r2SCAN predicts that tetragonal Au2IrRu (I-4m2) has a unit cell volume (8 atoms) of 124.0 Å³.
PBE gives CdZnSe2 (P3m1) a unit cell volume of 105.9 Å³ and a number of formula units Z of 1.
r2SCAN gives hexagonal AlPd2Ti (P63/mmc) a unit cell volume (Z = 2) of 126.5 Å³ and a volume per atom of 15.81 Å³.
r2SCAN gives tetragonal CdGeNa2Se4 (I-42m) a unit cell volume of 390.5 Å³ and a number of atoms in the cell of 16.
MACE-MPA-0 (machine-learned potential) gives tetragonal MnNb2 (I4/mcm) a unit cell volume of 195.8 Å³ and a number of formula units Z of 4.
PET-MAD-S 1.6 (machine-learned potential) gives monoclinic ordered In0.5Al0.5P (Cm) a unit cell volume (16 atoms) of 367.1 Å³ and a volume per atom of 22.94 Å³.
PET-MAD-S 1.6+D3(BJ) (machine-learned potential) predicts that monoclinic Al2N5Sc2Y (C2/m) has a unit cell volume (Z = 2) of 214.2 Å³.
vdW-DF2 predicts that orthorhombic ordered Zr0.5Ti0.5S2 (Imma) has a unit cell volume (24 atoms) of 557.9 Å³.
r2SCAN+SOC gives Mg2Rh2P (P4/mbm) a unit cell volume of 157.3 Å³, a number of formula units Z of 2 and a volume per atom of 15.73 Å³.
PBE gives hexagonal BeHfSi (P63/mmc) a unit cell volume (6 atoms) of 84.96 Å³.
r2SCAN gives orthorhombic CmCoSi (Pnma) a unit cell volume of 203.8 Å³ and a number of atoms in the cell of 12.
LDA predicts that monoclinic HfSSe (P2) has a unit cell volume of 81.55 Å³ and a number of formula units Z of 1.
PET-OMat-S (machine-learned potential) gives tetragonal CPb5SiSn (I-4) a unit cell volume of 518.2 Å³, a number of formula units Z of 2 and a volume per atom of 32.38 Å³.
AM05 gives cubic CdS4Zn3 (P-43m) a unit cell volume of 168.2 Å³ and a number of formula units Z of 1.
r2SCAN gives monoclinic yttrium oxyhydroxide a unit cell volume (8 atoms) of 88.32 Å³.
PBEsol predicts that hexagonal AuMnP (P-62m) has a unit cell volume of 136.2 Å³ and a number of atoms in the cell of 9.
r2SCAN gives tetragonal Al6MoTi (P4/mmm) a unit cell volume (8 atoms) of 121.1 Å³.
r2SCAN predicts that tetragonal AlNi4Zr5 (P4/m) has a unit cell volume of 170.0 Å³ and a number of formula units Z of 1.
PET-OMAD-S (machine-learned potential) gives Rh2In3 (P-3m1) a unit cell volume (5 atoms) of 94.53 Å³.
r2SCAN+rVV10 predicts that orthorhombic CeNaS4Zr (Imma) has a unit cell volume of 728.8 Å³ and a number of atoms in the cell of 28.
HSE06 gives cubic Ag7Ir (Fm-3m) a unit cell volume (Z = 4) of 543.8 Å³ and a volume per atom of 16.99 Å³.
vdW-DF3-opt2 predicts that YbVO4 (I41/amd) has a unit cell volume (24 atoms) of 311.8 Å³.
PBE predicts that cubic copper (Im-3m) has a unit cell volume (2 atoms) of 24.25 Å³ and a volume per atom of 12.12 Å³.
r2SCAN gives rhombohedral LiSb2Sn (R-3m) a unit cell volume (hexagonal axes, 12 atoms) of 302.9 Å³ and a volume per atom of 25.24 Å³.